Simulation summary

Crystal; Space group; Functional; Result
Bi2O2S; Pnnm; HSE06 + spin-orbit coupling; "ratio of a-axis electrical conductivity to relaxation time at 900 K without doping 0.0053 ×10¹⁸ per Ω m s; relaxation-time-normalized electrical conductivity of the undoped crystal parallel to the b axis at 900 K 0.0019 ×10¹⁸ per Ω m s; intrinsic electrical conductivity in the c direction divided by the relaxation time at 900 K 0.0055 ×10¹⁸ per Ω m s"
tetragonal BiOI(001)/cubic SiGe(110) interface; -; r²SCAN+rVV10; "ideal work of separation 0.19 J/m2; shortest film–substrate distance 3.54 Å"
Ca3Ag2Ga4; C2/m; r2SCAN; "Ca 3d partial density of states at the Fermi level per eV per Ca atom 0.33; Ag 4d partial density of states at the Fermi level per eV per Ag atom 0.050; Ga 4s partial density of states at the Fermi level per eV per Ga atom 0.023; Ga 4p partial density of states at the Fermi level per eV per Ga atom 0.50"
TaNi; Cmcm; HSE12s; theoretical bandgap energy 0.00 eV